Computed values

r²SCAN+SOC gives Cu2CdGeTe3S [Cm, no. 8] (remark: The undoped crystal's own electrons and holes change the coefficient by 10 μV/K or more up to 10¹⁸ per cm³ at 300 K, up to 10¹⁹ at 600 K and up to 10²⁰ at 900 K, and the second set's often at heavier doping and lower temperature too. Those values, of which some even have their sign reversed, hang on the gap, and on giving electrons and holes the same relaxation time. r2SCAN usually makes a gap too narrow. HSE06 gives these bands a gap of 0.66 eV) a Seebeck coefficient along the most conductive principal axis at 300 K without doping of 102 μV/K, a Seebeck coefficient along the most conductive principal axis at 600 K without doping of 25 μV/K, a Seebeck coefficient along the most conductive principal axis at 900 K without doping of -1 μV/K, a zero-doping Seebeck coefficient at 300 K in the second most conductive principal direction of -211 μV/K, a zero-doping Seebeck coefficient at 600 K in the second most conductive principal direction of -119 μV/K and a zero-doping Seebeck coefficient at 900 K in the second most conductive principal direction of -71 μV/K.
r²SCAN+rVV10 with HSE06 band edges predicts that Ag on Sn's site in Ag2SnTe2Se [Cmc21] (remark: further charges may be stable) has a (1-/2-) charge transition level above the VBM of 0.43 eV and a (1-/2-) charge transition level below the CBM of 0.10 eV.
DFT-r2SCAN gives Au2Ir3Te9 [Cmcm, no. 63] a theoretical density of 9.81 g/cm³, a decomposition energy (negative if stable) of 150 meV/atom, an E_coh per atom of 3.60 eV per atom and a density of states at the Fermi level of 0.37 per eV per atom.
r²SCAN+rVV10 predicts that the SrCa2SnTe4 (001) surface [P2/m, no. 10] (outermost layer a half-occupied layer of SrSn, subsurface 2 Te, from the bulk band edges) has a surface EA of 1.3 eV.
DFT-r2SCAN gives Rh5Zn4In [P4/mmm, no. 123] an imaginary part of the interband dielectric function at 3 eV of 9.9 and an imaginary part of the interband dielectric function at 5 eV of 4.7.
r²SCAN shifted to the HSE06 gap gives Y3AuS6 [P-1] a refractive index in the long-wavelength limit of 2.74, a clamped-ion dielectric permittivity ε(∞) of 7.53, a RI at 589 nm of 3.36, a long-wavelength birefringence of 0.595, an optical anisotropy Δn (589 nm) of 1.261 and a direct-transition absorption onset at α = 1 × 10⁴ cm⁻¹ of 1.64 eV.
DFT-PBEsol predicts that Ru2Pt3 [R-3m] (+0.8% biaxial strain in the (0001) plane) has a wavenumber of the lowest-lying optical phonon at the Brillouin zone centre (negative if imaginary) of 54.75 cm^-1.
r²SCAN+rVV10 predicts that La2AuAs [Cmcm, no. 63] has an imaginary part of the interband dielectric function at 0.5 eV of 41, an imaginary part of the interband dielectric function at 0.75 eV of 26, an imaginary part of the interband dielectric function at 1 eV of 15, an imaginary part of the interband dielectric function at 1.25 eV of 11, an imaginary part of the interband dielectric function at 1.5 eV of 10 and an imaginary part of the interband dielectric function at 2 eV of 7.2.
r²SCAN+rVV10 predicts that Y6Pt2Te3S [C2/m] has an elastic modulus c46 of 12.6 GPa.
r²SCAN+rVV10 predicts that KTlCd2Cl6 [C2/c, no. 15] has a centroid of the occupied Cd 4d PDOS (E_VBM = 0) of -7.25 eV, a Cl 3p orbital occupancy per atom of 5.6 and a centroid of the occupied Cl 3p PDOS (E_VBM = 0) of -1.92 eV.
r²SCAN+rVV10 gives orthorhombic inverse perovskite Sr3SiO a bulk modulus K of 52 GPa.
vdW-DF-cx predicts that zinc-blende ZnS has an effective isotropic shear modulus μ of 33.3 GPa, a tensile modulus (isotropic) of 87.3 GPa, an isotropic Poisson ratio ν of 0.312, an elastic stiffness coefficient c11 of 104 GPa, an elastic stiffness coefficient c12 of 64.1 GPa and an elastic stiffness coefficient c13 of 64.1 GPa. Measurements on it find a shear modulus of 31.2 GPa (β), a Young's modulus of 74 GPa (polycrystal, CVD, treated at high temperature and pressure), a Poisson's ratio of 0.32 (polycrystal, 293 K, multispectral grade), a C11 of 107.9 GPa (cubic, single crystal, 298 K) and a C12 of 62.7 GPa (zinc blende).
DD-r²SCANH with spin-orbit coupling predicts that ZnAlON [P3m1, no. 156] has a minimum direct energy gap less the fundamental gap with the dielectric-dependent hybrid DD-r²SCANH of 0.00 eV.
DD-r²SCANH predicts that magnesium-site molybdenum (Mo_Mg) (site 2 of 3) in wadsleyite (Mg2SiO4) (site fraction 1/16) has a computed energy gap between occupied and unoccupied states of 3.970 eV and a total spin magnetic moment of the cell of 2 μ_B.
r²SCAN+SOC predicts that Mg2Ga2Se5 [P-3m1, no. 164] (remark: The undoped crystal's own electrons and holes change the coefficient by 10 μV/K or more up to 10¹⁸ per cm³ at 900 K, and the second set's often at heavier doping and lower temperature too. Those values hang on the gap, and on giving electrons and holes the same relaxation time. r2SCAN usually makes a gap too narrow. HSE06 gives these bands a gap of 1.24 eV) has a Seebeck coefficient α at 600 K without doping of -578 μV/K and a Seebeck coefficient α at 900 K without doping of -403 μV/K.
DFT-PBEsol gives chalcopyrite MgGeAs2 a heat of formation of -0.2 eV per atom.
DFT-r2SCAN gives the 121Sb Mössbauer spectrum of NbVSb4 [Cm] a mean isomer shift δ with respect to InSb of -0.11 mm/s.
r²SCAN+rVV10 predicts that I-4 Ni3P(110) on Fm-3m Cu(110), fit 3 has a work of separation W_sep of 2.92 J/m², a d_min (film–substrate) of 2.25 Å and a work function difference (Ni3P minus Cu) of 0.358 eV.
DFT (LDA) predicts that Bi2Te3 [C2/m, no. 12] has a highest Γ-point phonon frequency of the simulation cell of 141.2 cm^-1.
HSE03 gives a 2D sheet of SiTe2 [P2_1/c, no. 14] (2-layer) a surface ionization energy of 5.5 eV.
DD-RSH-CAM predicts that interstitial magnesium (Mg_i) in Mg3TeO6 [R-3, no. 148] (remark: further charges may be stable) has a (2+/1+) charge transition level above the VBM of 5.94 eV, a (2+/1+) charge transition level below the CBM of 1.29 eV, a (1+/0) charge transition level above the VBM of 6.08 eV and a (1+/0) charge transition level below the CBM of 1.15 eV.
DFT-r2SCAN predicts that SrAmO4 [Pbcm] has a valence band edge splitting ΔEv between spin channels of 1.08 eV and a spin splitting between the conduction band edges of 1.41 eV.
DFT-r2SCAN predicts that Ca2MgWO6 [I4/m, no. 87] has a me* of 1.60 m_e.
DFT-HSE06 gives Cd3Sn2S2Te3 [R3m, no. 160] (using the Mg3Sn2S2Te3 cell parameters) a computed Eg of 0.0 eV.
DFT-PBEsol gives Rb2Sn3Te5 [C2/m, no. 12] a bulk modulus K of 17 GPa.
G0W0 with spin-orbit coupling gives Ga2AlAsTe3 [Cm] a computed Eg of 1.1 eV.
r²SCAN with HSE06 band edges gives tantalum-site titanium (Ti_Ta) in Sr2ScTaO6 [P2_1/c, no. 14] (growth conditions giving the lowest defect formation energy) (remark: further charges may be stable) a defect formation energy ΔHD,q (q = +1, EF = EV) of 0.39 eV, a defect formation energy ΔHD,q (q = 0, EF = EV) of 1.12 eV, a defect formation energy ΔHD,q (q = -1, EF = EV) of 2.10 eV and a defect formation energy ΔHD,q (q = -2, EF = EV) of 7.04 eV.
r²SCAN shifted to the HSE06 gap predicts that Mg9Si5 [P6_3/m, no. 176] has a refractive index in the long-wavelength limit of 4.81, a clamped-ion dielectric permittivity ε(∞) of 23.1, a RI at 589 nm of 5.32, a long-wavelength birefringence of 0.073, an optical anisotropy Δn (589 nm) of 1.253 and a direct-transition absorption onset at α = 1 × 10⁴ cm⁻¹ of 1.12 eV.
r²SCAN+U predicts that the CoAl3O6 (01-12) surface [R-3c, no. 167] (without spin polarization) has a surface energy γ of 2.6 J/m².
r²SCAN+U predicts that ordered Ba0.8Sr0.2FeO3 [P4/mmm, no. 123] (remark: has imaginary modes) has a min. phonon freq. (imag. as negative) of -50 cm^-1.
DFT-r2SCAN gives Sc4Pt4Sb3Te [P-43m, no. 215] a theoretical density of 9.29 g/cm³, a decomposition energy (negative if stable) of 100 meV/atom, an E_coh per atom of 5.27 eV per atom and a density of states at the Fermi level of 0.52 per eV per atom.
DFT-r2SCAN predicts that FePt2Cu [P4/mmm] has an ε′(633 nm) of -7.2 and an optical dielectric constant (imaginary part, 633 nm) of 28.